DFT results

r2SCAN predicts that HfCrAl6 [P4/mmm] (remark: doubtful) has a volume of the conventional unit cell of 126.8 Å³ and a number of formula units Z of 1.